First-principles data

Pt4GeSi3 (R3m, #160) by PBE -> conventional cell volume (hexagonal axes) 372.9 Å³, number of formula units Z 3
cuprous oxide (Pn-3m, #224) by LDA -> conventional cell volume 73.24 Å³, number of atoms in the cell 6
B2 PdIn by LDA -> conventional cell volume 33.22 Å³, number of formula units Z 1
FeCuSi (Cmcm, #63) by r2SCAN -> conventional cell volume (12 atoms) 139.3 Å³
ZrMn2Ge2 (I4/mmm, #139) by r2SCAN -> conventional cell volume (Z = 2) 156.5 Å³, volume per atom 15.65 Å³
Al6C3TeS2 (C2, #5) by PBEsol -> conventional cell volume 390.7 Å³, number of formula units Z 2
VNi2Cu (P4/mmm) by r2SCAN -> conventional cell volume (Z = 1) 45.04 Å³, volume per atom 11.26 Å³
LaY2F3At6 (Cm, #8) by r2SCAN+D3(BJ) -> conventional cell volume 740.7 Å³, number of formula units Z 2, volume per atom 30.86 Å³
HfNbGe2 (P4/mmm, #123) by PBE -> conventional cell volume (Z = 1) 76.94 Å³
lithium monoboride (P6_3/mmc, #194) by RPBE -> conventional cell volume (4 atoms) 46.08 Å³
copper diphosphide (P2_1/c, #14) by r2SCAN -> conventional cell volume 191.2 Å³, number of atoms in the cell 12
Ta3B3C (Cmcm, #63) by r2SCAN -> conventional cell volume 289.0 Å³, number of atoms in the cell 28, volume per atom 10.32 Å³